Calculated properties

formula & space group & theory & remark & result \\
\hline
rock-salt CsBr & - & PET-OMAD-S (machine-learned potential) & - & cell volume V 371.4 Å³; number of formula units Z 4 \\
spinel CdAl₂O₄ & Fd3̄m & mBEEF & - & cell volume V (56 atoms) 590.6 Å³ \\
ZrPtSi & Pnma & PBEsol & - & cell volume V (12 atoms) 192.7 Å³ \\
marcasite-type OsTe₂ & - & r2SCAN+rVV10 & - & cell volume V 137.9 Å³; number of atoms in the cell 6 \\
ZrSiO4 & Cmmm & r²SCAN & - & cell volume V (Z = 2) 123.6 Å³ \\
NbWGe2Si2 & Cm & PET-OMAD-S (machine-learned potential) & - & cell volume V (12 atoms) 175.7 Å³ \\
Mg2HfIn & P4/mmm & HSE06 & - & cell volume V (4 atoms) 84.57 Å³ \\
Na₃AsS₂Se₂ & P2₁ & PET-OMAD-S (machine-learned potential) & - & cell volume V (Z = 2) 367.1 Å³ \\
CdTe & Cmc2₁ & Stillinger-Weber (force field) & - & cell volume V 271.9 Å³; number of formula units Z 4; volume per atom 33.98 Å³ \\
Bi₄TeSe₂ & C2/m & GFN1-xTB (tight binding) & - & cell volume V (14 atoms) 401.7 Å³; volume per atom 28.69 Å³ \\
VO & P3m1 & r2SCAN+U & - & cell volume V (Z = 10) 203.4 Å³ \\
Cs₂C₃O₇ & P2₁ & r²SCAN & - & cell volume V (Z = 2) 451.9 Å³ \\
Rb₃CeNd₂Se₆ & C2/m & r2SCAN+rVV10 & - & cell volume V (24 atoms) 778.6 Å³; volume per atom 32.44 Å³ \\
δ-TaN & - & PBEsol & - & cell volume V 84.01 Å³; number of formula units Z 4 \\
Ag2TiTeO6 & R3 & r2SCAN+rVV10 & - & cell volume V (hexagonal axes, 30 atoms) 389.1 Å³ \\
CuAl₂AsSe₂ & F222 & BEEF-vdW & - & cell volume V 553.1 Å³; number of formula units Z 4 \\
CuPd₂O₄ & Fd3̄m & r2SCAN+U & - & cell volume V 645.1 Å³; number of atoms in the cell 56 \\
Nb2MnSi2 & P4/mbm & MACE-MPA-0 (machine-learned potential) & not the ground state & cell volume V (10 atoms) 147.3 Å³ \\
defect chalcopyrite MnGa₂S₄ & - & PBEsol & - & cell volume V 293.8 Å³; number of formula units Z 2 \\
Pd3Au3Al2 & P-62m & r²SCAN & - & cell volume V (8 atoms) 125.5 Å³; volume per atom 15.69 Å³ \\
Hf3Zr3Ga2O2 & Cm & r²SCAN & - & cell volume V (20 atoms) 331.6 Å³ \\
GaAl₂Sb₃ & P3m1 & LDA & - & cell volume V (6 atoms) 169.1 Å³ \\
CaPd7 & Fm-3m & HSE06 & - & cell volume V (Z = 4) 507.6 Å³; volume per atom 15.86 Å³ \\
ordered Mg₀.₇₅Zn₀.₂₅O & P4/mmm & SevenNet-l3i5 (machine-learned potential) & - & cell volume V (8 atoms) 78.34 Å³ \\